With r2SCAN+rVV10, we obtain for an Au(001)/tetragonal zirconia-structured ZrO2(001) stack (remark: this method failed a lab check: a work of adhesion's change between two substrates) a work of separation of 0.650 J/m², a work of adhesion (at most twice the metal's surface energy) of 0.653 J/m² and a contact angle of 122 degrees.